Computed values

hexagonal Ag1 O2 Sc1 in P6_3/mmc | PET-OMat-S+D3(BJ) (machine-learned potential) | cell volume (Z = 2) 110.3 Å³ | volume per atom 13.78 Å³
Tl3Pu2Br8 in C2/m | r2SCAN+U | cell volume (26 atoms) 1027 Å³
B2 YCu | LDA | cell volume 38.73 Å³ | number of formula units Z 1
ScTi3N4 in R-3m | r²SCAN | cell volume (hexagonal axes) 236.9 Å³ | number of formula units Z 3